DFT results

formula & symmetry & theory & remark & result \\
\hline
gallium phosphide & - & CHGNet 0.3.0 (machine-learned potential) & - & unit cell volume 166.6 Å³; number of atoms in the cell 8; volume per atom 20.82 Å³ \\
TiTa2Ge2Si4 & C2, #5 & PBE & - & unit cell volume (18 atoms) 272.0 Å³ \\
MnAu5 & Pmmn, #59 & PBEsol & - & unit cell volume (Z = 2) 198.8 Å³ \\
Ta2FeCu & P4/mmm, #123 & AM05 & - & unit cell volume (Z = 1) 56.77 Å³ \\
LaZnSiH & P3m1 & HSE06 & - & unit cell volume (Z = 1) 68.08 Å³ \\
HfZrO4 & Pc & r²SCAN & - & unit cell volume 134.3 Å³; number of atoms in the cell 12 \\
ThFeP & P63/mmc, #194 & r²SCAN & - & unit cell volume 113.2 Å³; number of formula units Z 2; volume per atom 18.86 Å³ \\
rubidium graphite & Fddd, #70 & PBEsol & - & unit cell volume 946.8 Å³; number of atoms in the cell 72 \\
CaScSe2 & P4/nmm, #129 & PBEsol & - & unit cell volume (Z = 2) 177.1 Å³ \\
tellurobismuthite (bismuth telluride) & - & r2SCAN+D4 & - & unit cell volume (hexagonal axes, 15 atoms) 535.6 Å³ \\
calcium orthostannate & Pbam, #55 & r²SCAN & - & unit cell volume (14 atoms) 183.7 Å³ \\
Sr2CdPBi & P4/mmm & r²SCAN & - & unit cell volume (5 atoms) 167.0 Å³; volume per atom 33.39 Å³ \\
La3UZr2N6 & C2/m, #12 & r²SCAN & - & unit cell volume 361.9 Å³; number of atoms in the cell 24; volume per atom 15.08 Å³ \\
Li2InCl3 & Immm, #71 & r²SCAN & - & unit cell volume (12 atoms) 268.2 Å³; volume per atom 22.35 Å³ \\
Cs2Mg2Te3 & C2/m, #12 & HSEsol & - & unit cell volume (Z = 2) 555.1 Å³ \\
KNa3Te2O6 & P-3 & r²SCAN & - & unit cell volume 195.6 Å³; number of formula units Z 1 \\
AgAlTeSe & I212121, #24 & PBEsol & - & unit cell volume 429.7 Å³; number of atoms in the cell 16; volume per atom 26.85 Å³ \\
KPb2Cl5 & P21/c & r2SCAN0 & it relaxed far from the starting structure & unit cell volume 886.4 Å³; number of atoms in the cell 32; volume per atom 27.70 Å³ \\
Mn2SnSiO6 & Pnma, #62 & r2SCAN+U+rVV10 & - & unit cell volume 474.0 Å³; number of formula units Z 4; volume per atom 11.85 Å³ \\
SrCr2O4 & P21/m, #11 & r2SCAN+U & - & unit cell volume 176.1 Å³; number of atoms in the cell 14 \\
thorium nitride iodide & P4/nmm, #129 & r2SCAN+rVV10 & - & unit cell volume 156.4 Å³; number of formula units Z 2; volume per atom 26.06 Å³ \\
CuInTeS & Cc, #9 & PBEsol & - & unit cell volume (Z = 4) 395.9 Å³ \\
AlGa3Ti2O10 & Cm, #8 & r²SCAN & - & unit cell volume (32 atoms) 349.2 Å³ \\
AgInSbS4 & Imma, #74 & r²SCAN & - & unit cell volume 649.6 Å³; number of formula units Z 4; volume per atom 23.20 Å³ \\
Ca2SnGeTe4 & P2/m, #10 & B3LYP & - & unit cell volume 265.3 Å³; number of atoms in the cell 8; volume per atom 33.16 Å³ \\
YZn3GaBi4 & P1, #1 & r2SCAN+rVV10 & - & unit cell volume (Z = 8) 1823 Å³ \\
Ra6Ca7H26 & C2/m, #12 & r²SCAN & - & unit cell volume 1349 Å³; number of formula units Z 2 \\
Mg5Ni & P4/mmm, #123 & EAM (force field) & doubtful: it relaxed to a cell whose proportions differ from the given one's by over 8% & unit cell volume 124.5 Å³; number of formula units Z 1 \\
Na3Ce2AcTe6 & C2/m, #12 & r2SCAN+rVV10 & - & unit cell volume 826.6 Å³; number of atoms in the cell 24 \\
WCl4 & C2/m & r2SCAN+U+rVV10 & - & unit cell volume (Z = 4) 492.2 Å³ \\
Ga2PAs & P-4m2, #115 & PBE & - & unit cell volume (8 atoms) 178.3 Å³ \\
SnPbS4 & I422, #97 & r²SCAN & - & unit cell volume (Z = 2) 278.9 Å³ \\